DFT results

| crystal | symmetry | method | result |
|---|---|---|---|
| tetragonal In₂BiTe₄ | #126 | HSE06 + spin-orbit coupling | intrinsic S at T = 600 K (DOS scattering model) 962 uV/K; intrinsic S at T = 900 K (DOS scattering model) 630 uV/K |
| triclinic C₁₀H₂₆Co₃N₄O₂₀P₄ | #2 | r2SCAN+U+rVV10 | VBM offset between the two spin channels 0.00 eV; conduction band edge splitting ΔEc between spin channels 0.04 eV |